First-principles data

With r2SCAN+rVV10, we obtain for magnesium cadmium zinc telluride (MgCd5ZnTe7) (space group R3m, No. 160) a conventional cell volume (hexagonal axes) of 1406 Å³ and a number of atoms in the cell of 42.